LDA gives K3TeF (Pm-3m) a unit cell volume of 132.7 Å³ and a number of atoms in the cell of 5. r2SCAN gives HgTiMoO6 (P3) a volume of the conventional unit cell (9 atoms) of 112.2 Å³ and a volume per atom of 12.47 Å³. r2SCAN predicts that Ta3NbO10 (Pm) has a conventional cell volume of 241.8 Å³, a number of atoms in the cell of 14 and a volume per atom of 17.27 Å³. LDA+U gives Cs2CuRhF6 (Fm-3m) a volume of the conventional unit cell of 574.7 Å³ and a number of atoms in the cell of 40.